First-principles data

Task: estimate the r2SCAN result for perovskite GaO3Y in Pnma (gap: HSE06, wavelength: 589, thickness: 500).
Answer: calculated Kane energy parameter of the lowest vertical band-to-band transition 2.84 eV